Calculated properties

CaMnF6 (space group #148), 300 K | r²SCAN+U | single-grain lattice thermal conductivity κ_l (a axis, 100 nm grain): 1.3 W m-1 K-1 | intragrain lattice thermal conductivity along b for a grain size of 100 nm: 1.3 W m-1 K-1 | intragrain lattice thermal conductivity along c for a grain size of 100 nm: 1.7 W m-1 K-1